{"formula": "W4SiB", "sg": "P4/mcc", "xc": "r2SCAN", "colour CIELAB (L*)": 78, "colour CIELAB (a*)": -2, "colour CIELAB (b*)": 1, "colour CIELAB (C*)": 3}
{"formula": "In₂ZnPt₂PdHf₃", "sg": "No. 38", "xc": "r2SCAN", "colour CIELAB (L*)": 78, "colour CIELAB (a*)": 1, "colour CIELAB (b*)": 1, "colour CIELAB (C*)": 2}
{"formula": "Ni₁₂Nb₂P₇", "sg": "No. 174", "xc": "r2SCAN", "colour CIELAB (L*)": 75, "colour CIELAB (a*)": 3, "colour CIELAB (b*)": 3, "colour CIELAB (C*)": 4}
{"formula": "SrYPt2As2", "sg": "P63/mmc", "xc": "r2SCAN", "colour CIELAB (L*)": 71, "colour CIELAB (a*)": -1, "colour CIELAB (b*)": 15, "colour CIELAB (C*)": 15}
{"formula": "AuSn2", "sg": "I4/mcm", "xc": "r2SCAN", "colour CIELAB (L*)": 90, "colour CIELAB (a*)": 0.00, "colour CIELAB (b*)": -1, "colour CIELAB (C*)": 1}
{"formula": "SnIn₂Pd₂RhY₃", "sg": "No. 38", "xc": "r2SCAN", "colour CIELAB (L*)": 75, "colour CIELAB (a*)": -1, "colour CIELAB (b*)": 0.00, "colour CIELAB (C*)": 1}
{"formula": "HfWAl6", "sg": "P4/mmm", "xc": "r2SCAN", "colour CIELAB (L*)": 77, "colour CIELAB (a*)": 3, "colour CIELAB (b*)": -6, "colour CIELAB (C*)": 6}
{"formula": "Cu₃AgSe₂", "sg": "No. 12", "xc": "r2SCAN", "colour CIELAB (L*)": 70, "colour CIELAB (a*)": -2, "colour CIELAB (b*)": 4, "colour CIELAB (C*)": 5}
{"formula": "Zn₁₂Cr", "sg": "No. 139", "xc": "r2SCAN", "colour CIELAB (L*)": 87, "colour CIELAB (a*)": -1, "colour CIELAB (b*)": -3, "colour CIELAB (C*)": 3}
{"formula": "SnCu₃S₄", "sg": "No. 215", "xc": "r2SCAN", "colour CIELAB (L*)": 51, "colour CIELAB (a*)": 0.00, "colour CIELAB (b*)": -2, "colour CIELAB (C*)": 2}
{"formula": "Sc6Pd5Bi", "sg": "Immm", "xc": "r2SCAN", "colour CIELAB (L*)": 65, "colour CIELAB (a*)": 8, "colour CIELAB (b*)": 6, "colour CIELAB (C*)": 10}
{"formula": "AgZn4Ga3", "sg": "C2/m", "xc": "r2SCAN", "colour CIELAB (L*)": 92, "colour CIELAB (a*)": 1, "colour CIELAB (b*)": 0.00, "colour CIELAB (C*)": 1}
{"formula": "Pd₂SrBaAs₂", "sg": "No. 164", "xc": "r2SCAN+rVV10", "colour CIELAB (L*)": 68, "colour CIELAB (a*)": 11, "colour CIELAB (b*)": -6, "colour CIELAB (C*)": 13}
{"formula": "AlGaZn₂", "sg": "No. 123", "xc": "r2SCAN", "colour CIELAB (L*)": 94, "colour CIELAB (a*)": -2, "colour CIELAB (b*)": -1, "colour CIELAB (C*)": 3}
{"formula": "SrGa3Sn", "sg": "Imm2", "xc": "r2SCAN", "colour CIELAB (L*)": 81, "colour CIELAB (a*)": 1, "colour CIELAB (b*)": -3, "colour CIELAB (C*)": 3}
{"formula": "L12 Ti3Al", "sg": "Pm-3m", "xc": "r2SCAN", "colour CIELAB (L*)": 81, "colour CIELAB (a*)": -3, "colour CIELAB (b*)": 4, "colour CIELAB (C*)": 5}
{"formula": "Ru₄Sc₃Th", "sg": "No. 166", "xc": "r2SCAN", "colour CIELAB (L*)": 75, "colour CIELAB (a*)": 1, "colour CIELAB (b*)": 2, "colour CIELAB (C*)": 3}
{"formula": "MgZn2-type Na₂K", "xc": "r2SCAN", "colour CIELAB (L*)": 96, "colour CIELAB (a*)": 0.00, "colour CIELAB (b*)": 1, "colour CIELAB (C*)": 1}
{"formula": "Cu6Zn8Ge", "sg": "R-3", "xc": "r2SCAN", "colour CIELAB (L*)": 86, "colour CIELAB (a*)": 1, "colour CIELAB (b*)": 6, "colour CIELAB (C*)": 6}
{"formula": "Y₂N", "sg": "No. 164", "xc": "r2SCAN+rVV10", "colour CIELAB (L*)": 56, "colour CIELAB (a*)": 3, "colour CIELAB (b*)": 2, "colour CIELAB (C*)": 4}
{"formula": "AuRhY₂", "sg": "No. 38", "xc": "r2SCAN", "colour CIELAB (L*)": 77, "colour CIELAB (a*)": 2, "colour CIELAB (b*)": -1, "colour CIELAB (C*)": 2}
{"formula": "AgPd₂Sc₄", "sg": "No. 166", "xc": "r2SCAN", "colour CIELAB (L*)": 72, "colour CIELAB (a*)": 3, "colour CIELAB (b*)": 17, "colour CIELAB (C*)": 17}
{"formula": "ZrNi2Cu", "sg": "Pmmn", "xc": "r2SCAN", "colour CIELAB (L*)": 79, "colour CIELAB (a*)": 2, "colour CIELAB (b*)": 0.00, "colour CIELAB (C*)": 2}
{"formula": "Cu₃IrMg₂", "sg": "No. 166", "xc": "r2SCAN", "colour CIELAB (L*)": 83, "colour CIELAB (a*)": -1, "colour CIELAB (b*)": 0.00, "colour CIELAB (C*)": 1}